DFT-r2SCAN gives Ca2Pt3Si5 (space group Ibam) a conventional cell volume (40 atoms) of 688.0 Å³.